RPBE run on RuSi2 in Fm-3m, No. 225 finished: unit cell volume (12 atoms) = 185.6 Å³, volume per atom = 15.47 Å³
r²SCAN+rVV10 run on silicon diiodide in P21/m, No. 11 finished: unit cell volume (6 atoms) = 234.1 Å³
DFT (r2SCAN) run on Ba2NiSn6 in P-3m1, No. 164 finished: cell volume = 263.2 Å³, number of atoms in the cell = 9, volume per atom = 29.25 Å³
PET-OMat-S (machine-learned potential) run on Al4BAs3Sb2 in Cm, No. 8 finished: conventional cell volume = 474.9 Å³, number of atoms in the cell = 20